formula, symmetry, case, functional, remark, result
K3Ce3CdS8, C2/m, -, r2SCAN+rVV10, -, total magnetic moment per atom 0.1 μB/atom
rhombohedral Y3InO6, #148, "O vacancy (V_{O}), 18f (0.03, 0.21, 0.4), growth conditions giving the lowest defect formation energy", r2SCAN with HSE06 band edges, further charges may be stable, formation energy at the VBM for charge state +2 -3.31 eV; formation energy at the VBM for charge state +1 -0.53 eV; formation energy at the VBM for charge state 0 2.53 eV